Simulation summary

Formula & Symmetry & Theory & Remark & Result \\
\hline
Bi2S3 & C2/m & rVV10 & doubtful: it relaxed to a cell whose proportions differ from the given one's by over 8% & unit cell volume (10 atoms) 268.5 Å³ \\
Zr3ScIn2Al2 & I4mm & PET-MAD-S 1.6 (machine-learned potential) & - & unit cell volume (16 atoms) 328.9 Å³ \\
Mg2In3AlO8 & R-3m & DFT-PBEsol & - & unit cell volume (hexagonal axes) 503.9 Å³; number of formula units Z 3; volume per atom 12.00 Å³ \\
C2H6Cd & P21/c & r²SCAN+D3(BJ) & - & unit cell volume 359.7 Å³; number of atoms in the cell 36; volume per atom 9.991 Å³ \\
monoclinic GaTe & - & r²SCAN+D3(BJ) & - & unit cell volume (Z = 12) 731.9 Å³; volume per atom 30.49 Å³ \\
8H-SiC & - & DFT-PBE & - & unit cell volume (Z = 8) 167.9 Å³ \\
Ta3Ru8Al & R3m & SevenNet-0 (machine-learned potential) & - & unit cell volume (hexagonal axes, 36 atoms) 556.7 Å³ \\
MoRh4Pt4 & I4/mmm & MACE-MPA-0 (machine-learned potential) & - & unit cell volume (18 atoms) 268.8 Å³ \\